DFT (r2SCAN) run on Sc2Cu2Al (P4/mbm) finished: interband ε2 (0.5 eV) = 56, interband ε2 (0.75 eV) = 40, interband ε2 (1 eV) = 39, interband ε2 (1.25 eV) = 24, interband ε2 (1.5 eV) = 19, interband ε2 (2 eV) = 16
DFT (r2SCAN) run on Pt3Cu2Zn4 (C2/m) finished: interband ε2 (0.5 eV) = 67, interband ε2 (0.75 eV) = 41, interband ε2 (1 eV) = 29, interband ε2 (1.25 eV) = 28, interband ε2 (1.5 eV) = 20, interband ε2 (2 eV) = 13